DFT results

compound  space group  theory  result
NdGa2Al2  I4/mmm  DFT-r2SCAN  ω_max 303 1/cm; DOS-weighted average phonon frequency ωav 172 1/cm; Debye characteristic temperature from the first moment of the phonon spectrum 331 K; largest phonon DOS gap 0 1/cm; E_ZPE 32.0 meV per atom; constant-volume specific heat capacity at 298 K 0.345 J/g·K
inverse weberite MnVF5·2H2O  -  r2SCAN+U  ω_max 3690 1/cm; highest LO phonon frequency at Γ 3690 1/cm; DOS-weighted average phonon frequency ωav 723 1/cm; Debye characteristic temperature from the first moment of the phonon spectrum 1386 K; largest phonon DOS gap 1892 1/cm; E_ZPE 134.4 meV per atom
Ca2MnO3  Immm  r2SCAN+U  ω_max 560 1/cm; highest LO phonon frequency at Γ 560 1/cm; DOS-weighted average phonon frequency ωav 284 1/cm; Debye characteristic temperature from the first moment of the phonon spectrum 545 K; largest phonon DOS gap 0 1/cm; E_ZPE 52.8 meV per atom
Cs3P6N11  P4_132  DFT-r2SCAN  ω_max 1240 1/cm; DOS-weighted average phonon frequency ωav 544 1/cm; Debye characteristic temperature from the first moment of the phonon spectrum 1043 K; largest phonon DOS gap 55 1/cm; E_ZPE 101.2 meV per atom; constant-volume specific heat capacity at 298 K 0.403 J/g·K
Gd2TeS2  P-3m1  r2SCAN+rVV10  ω_max 306 1/cm; highest LO phonon frequency at Γ 299 1/cm; DOS-weighted average phonon frequency ωav 157 1/cm; Debye characteristic temperature from the first moment of the phonon spectrum 300 K; largest phonon DOS gap 54 1/cm; E_ZPE 29.1 meV per atom
Hf6Ni16Ge7  Fm-3m  DFT-r2SCAN  ω_max 321 1/cm; DOS-weighted average phonon frequency ωav 181 1/cm; Debye characteristic temperature from the first moment of the phonon spectrum 347 K; largest phonon DOS gap 0 1/cm; E_ZPE 33.7 meV per atom; constant-volume specific heat capacity at 298 K 0.268 J/g·K
CsSn  P-43n  DFT-r2SCAN  ω_max 194 1/cm; DOS-weighted average phonon frequency ωav 68 1/cm; Debye characteristic temperature from the first moment of the phonon spectrum 131 K; largest phonon DOS gap 50 1/cm; E_ZPE 12.7 meV per atom; constant-volume specific heat capacity at 298 K 0.196 J/g·K
Ba3Ir(CN)3  P6_3/m  DFT-r2SCAN  ω_max 1780 1/cm; DOS-weighted average phonon frequency ωav 401 1/cm; Debye characteristic temperature from the first moment of the phonon spectrum 769 K; largest phonon DOS gap 1095 1/cm; E_ZPE 74.6 meV per atom; constant-volume specific heat capacity at 298 K 0.279 J/g·K